With r2SCAN, we obtain for ordered Ta₀.₅Nb₀.₅ (#11) an E_f of 0.0 eV per atom.
Calculations on Cu₂Fe₅V (#139) with rMS-RPBEl (remark: doubtful: it includes the strain energy of another functional's geometry) yield an E_f of 0.0 eV per atom.
Calculations on ordered SrAl₀.₅Ga₀.₅P₂O₈ (#12) with PBEsol yield an E_f of -2.5 eV per atom.
Calculations on CrPd9Sb2 (P4/mmm) with r2SCAN yield an E_f of -0.3 eV per atom.
Calculations on FeB4 (Immm) with r2SCAN yield an E_f of -0.1 eV per atom.
Calculations on CuAlS2 (C2) with PBEsol yield an E_f of -0.7 eV per atom.
Experiment gives CsI (Pm-3m) a formation enthalpy of -342 kJ/mol (298 K). Calculations on CsCl-type CsI (Pm-3m) with PBE+D3 yield an E_f of -1.6 eV per atom.
Calculations on Fe2GaC (P-6m2) with SOGGA (remark: doubtful: it includes the strain energy of another functional's geometry) yield an E_f of -0.1 eV per atom.
Calculations on post-perovskite CaO₃Pt with revTPSS yield an E_f of -1.6 eV per atom.
With r2SCAN, we obtain for ordered RbMg₀.₅Zn₀.₅F₃ (#123) an E_f of -3.2 eV per atom.
Calculations on Ca₄SnTe₅ (#129) with r2SCAN+rVV10 yield an E_f of -1.6 eV per atom.
Calculations on Al₃SnTa₄V₄ (#10) with PBEsol yield an E_f of -0.1 eV per atom.
With r2SCAN, we obtain for Hg₂Na₂O₆Os (#12) an E_f of -1.1 eV per atom.
Calculations on In₂Sr₃Zn (#65) with r2SCAN yield an E_f of -0.4 eV per atom.
With r2SCAN, we obtain for Co21Ge2B6 (Fm-3m) an E_f of -0.1 eV per atom.
Calculations on ordered GaTe₀.₂₅Se₀.₅S₀.₂₅ (#156) with SevenNet-l3i5+D3(BJ) (machine-learned potential) yield an E_f of -0.5 eV per atom.
With PET-OMat-S (machine-learned potential), we obtain for Mg₃N₃Nb (#63) an E_f of -0.8 eV per atom.
With r2SCAN, we obtain for PdZn₃Zr₃ (#44) an E_f of -0.4 eV per atom.
With r2SCAN, we obtain for Pd₂RhY₆ (#71) an E_f of -0.6 eV per atom.
Measurements on S2Si (Ibam) find a formation enthalpy of -0.8658 eV/atom (298 K). With r2SCAN, we obtain for S₂Si (#15) an E_f of -0.5 eV per atom.
Measurements on Li3N (P6/mmm) find a formation enthalpy of -165 kJ/mol (298 K). Calculations on Li3N (P6/mmm) with HSEsol yield an E_f of -0.4 eV per atom.
With HSE06, we obtain for Hf2InN (R3m) (remark: doubtful: it includes the strain energy of another functional's geometry) an E_f of -1.1 eV per atom.
With r2SCAN, we obtain for RbTaF6 (Fm-3m) an E_f of -3.5 eV per atom.
Calculations on IrNiO₄ (#109) with r2SCAN+U yield an E_f of -1.0 eV per atom.
With PET-MAD-S 1.6 (machine-learned potential), we obtain for BRu₆Ti₂ (#225) an E_f of -0.3 eV per atom.
Calculations on CuInMgY (#216) with HSE06 (remark: doubtful: it includes the strain energy of another functional's geometry) yield an E_f of -0.3 eV per atom.
Calculations on Al₂GeO₄ (#40) with r2SCAN yield an E_f of -2.6 eV per atom.
Calculations on Bi2Se2ICl (P3m1) with r2SCAN+rVV10 yield an E_f of -0.6 eV per atom.
Calculations on In₂N₇Sc₃Y₂ (#160) with HSE06 yield an E_f of -1.3 eV per atom.
Calculations on Y2MgRh4Si3 (P-4m2) with r2SCAN yield an E_f of -1.0 eV per atom.
With r2SCAN+rVV10, we obtain for CsSeTe₂YZn (#63) an E_f of -1.4 eV per atom.
Calculations on Cu₅Sn₂ (#123) with r2SCAN yield an E_f of 0.1 eV per atom.